Simulation summary

Task: estimate the DFT-PBE result for Be$_2$Cd$_2$Se$_3$Te [Pmm2].
Answer: volume of the unit cell (8 atoms) 195.2 Å³ and volume per atom 24.40 Å³

Q: What does DFT-PBEsol give for ScInO$_3$ [R3c]?
A: The unit-cell volume (hexagonal axes, Z = 6) is 363.2 Å³ and the volume per atom is 12.11 Å³.

Task: estimate the DFT-r2SCAN result for Au2ThF6 [P-62m].
Answer: unit-cell volume (9 atoms) 132.8 Å³ and volume per atom 14.76 Å³

Q: What does DFT-r2SCAN give for Rh$_4$PtAl$_5$ [P4/mmm]?
A: The cell volume is 134.7 Å³ and the number of atoms in the cell is 10.

Task: estimate the DFT-r2SCAN result for MnPt$_4$Ni$_5$ [P4/m].
Answer: unit cell volume (10 atoms) 129.4 Å³

Task: estimate the DFT-r2SCAN result for Mg4Sc3Ag [P4/mmm].
Answer: conventional cell volume 175.4 Å³ and number of atoms in the cell 8

Task: estimate the PET-OMat-S (machine-learned potential) result for Y2Ni2Al [Immm].
Answer: cell volume 188.4 Å³, number of atoms in the cell 10 and volume per atom 18.84 Å³

Task: estimate the MACE-MPA-0 (machine-learned potential) result for Nb5Rh [C2/m].
Answer: cell volume V (12 atoms) 209.4 Å³